With r2SCAN + spin-orbit coupling, we obtain for p-type conduction in monoclinic Rb2(OH)Br in P21/m (remark: The holes are so heavy that they may hop rather than move in bands, which the calculation assumes) a maximum power factor divided by relaxation time at 300 K of 10 ×10¹⁰ W/(m K² s), a maximum power factor divided by relaxation time at 600 K of 8.5 ×10¹⁰ W/(m K² s) and a maximum power factor divided by relaxation time at 900 K of 6.7 ×10¹⁰ W/(m K² s).

Calculations on triclinic CrFe2S4 in P-1 with PBEsol (remark: doubtful) yield a theoretical density of 5.343 g/cc, a mean nearest-neighbour distance of 2.210 angstrom, an a-axis length of 3.206 angstrom, a unit cell dimension b of 5.648 angstrom, a unit-cell parameter c of 5.832 angstrom and a mean bond length between the Fe site and its 9 nearest neighbours of 2.447 angstrom.

With r2SCAN+rVV10, we obtain for the LaSn3(110) (Pm-3m)/GaP(110) (F-43m) interface a shortest film–substrate distance of 2.59 angstrom and an interfacial dipole shift of -0.70 eV.

Calculations on tetragonal Ti2TaNbNi2Al10 in I4/mmm with LDA yield an electronic density of states near the Fermi level (within about 0.4 eV) of 0.810 states/eV per atom, a spin polarization near the Fermi level of 0.38 % and a largest atomic spin magnetic moment of 0.289 μB.

With r2SCAN+rVV10, we obtain for triclinic C6H3ClF5N in P-1 an average Bader volume of C of 8.2 Å³, an average Bader volume of H of 2.4 Å³, an average Bader volume of N of 12.7 Å³, an average Bader volume of Cl of 33.4 Å³ and an average Bader volume of F of 15.7 Å³.

With r2SCAN+U, we obtain for CaVP4O12 in C2/c (at 300 K) a third-order anharmonic force in classically sampled thermal configurations as a percent of the harmonic force of 13.

With HSE06, we obtain for monoclinic Pb2TmSbO6 in C2/c (remark: 4f levels left out) a computed band-gap energy of 3.9 eV.

When SiS2 (Ibam) is measured, the formation enthalpy is -250.6 kJ/mol (298 K). With r2SCAN+rVV10, we obtain for orthorhombic SiS2 a ΔHf of -0.7 eV/atom.

With r2SCAN, we obtain for orthorhombic Ca4NF5 in Immm a bulk-to-shear modulus ratio of 1.71, a longitudinal acoustic velocity of 6.56 km/s, a S-wave velocity VS of 3.76 km/s, a vm of 4.18 km/s, a Debye temperature of 505 K and an amorphous limit of the lattice thermal conductivity of 1.3 W/m·K.

With r2SCAN, we obtain for rhombohedral Y2Ir3Ge in R-3m a V/N of 18 Å³ per atom.

Calculations on monoclinic Ba2UCu2As4 in C2/m with r2SCAN+rVV10 yield a resistivity–mean free path product along the worst axis of 133 ×10⁻¹⁶ Ω m².

With r2SCAN, we obtain for Sr3MgIr2O9 in P-3m1 an Ir–O nearest-neighbor distance of 1.92 angstrom, a Mg–O nearest-neighbor distance of 2.03 angstrom and a Sr–O nearest-neighbor distance of 2.74 angstrom.

With PBEsol, we obtain for the (001) surface plane of orthorhombic ErPdGa in Pnma (t_film = 3.8 Å) a mean nearest-neighbour distance of 2.578 angstrom, a slab thickness between the outermost nuclei of 2.800 angstrom and a minimum distance between any two atoms of 2.507 angstrom.

Calculations on B19 MoRh with WC yield an electronic density of states near the Fermi level (within about 0.2 eV) of 0.773 states/eV per atom and a mean Fermi speed of 5.164 10⁵ m/s.

Calculations on cubic Sr2CoTaO6 in Fm-3m with r2SCAN+U yield a Co–O nearest-neighbor distance of 1.92 angstrom, a Ta–O nearest-neighbor distance of 1.97 angstrom and a Sr–O nearest-neighbor distance of 2.75 angstrom.

With r2SCAN+rVV10, we obtain for the (10-14) surface plane of rhombohedral KCd4As3 in R-3m (terminated by Cd over Cd and As) an outward displacement of the outermost Cd atoms relative to the slab centre of -0.45 angstrom.

With Boltzmann equation in r2SCAN, we obtain for LiBeSb in P63mc an off-diagonal share of the lattice thermal conductivity at 300 K from r2SCAN Boltzmann transport of 0.90 %, a lattice thermal conductivity anisotropy ratio κ_max/κ_min at 300 K (BTE, r2SCAN) of 1.19, a lowest directional κL at 300 K (r2SCAN, phonon BTE) of 8.87 W/m·K, a mean relative phonon linewidth at 300 K (BTE, r2SCAN) of 2.18 % and a lattice thermal conductivity (κxx + κyy + κzz)/3 at 300 K in r2SCAN of 9.4 W/m·K.

Calculations on monoclinic LaMnPoO6 in C2/c with r2SCAN+U yield a ΔHf of -2.0 eV/atom.

With r2SCAN, we obtain for trigonal Ba3ZnNb2O9 in P-3m1 a specific heat capacity at constant volume cV (T = 298 K) of 0.381 kJ/(kg K).

Calculations on monoclinic Ba3HfO5 in C2 with r2SCAN yield a computed band-gap energy of 4.0 eV.

Calculations on IrCo3Ni2 in Amm2 with SevenNet-0 (machine-learned potential) yield a ΔHf of 0.0 eV/atom.

With r2SCAN+U, we obtain for monoclinic Y2NiPdO6 in P21/c a n(Y 4d) per atom summed over filled states of 1.2, an occupied Y 4d band center relative to the valence band maximum of -3.29 eV, a n(Ni 3d) per atom summed over filled states of 8.2, an occupied Ni 3d band center relative to the valence band maximum of -2.89 eV, a n(Pd 4d) per atom summed over filled states of 7.9 and an occupied Pd 4d band center relative to the valence band maximum of -3.81 eV.

Calculations on Na3Mn3VSe8 in R-3m with r2SCAN yield a Mn–Se nearest-neighbor distance of 2.56 angstrom, a V–Se nearest-neighbor distance of 2.56 angstrom and a Na–Se nearest-neighbor distance of 2.95 angstrom.

In experiments on Mg3Al2Si3O12 (Ia-3d), the formation enthalpy is -6298 kJ/mol (pyrope, 298 K). Calculations on pyrope (Mg3Al2Si3O12) with LDA yield a ΔHf of -3.2 eV/atom.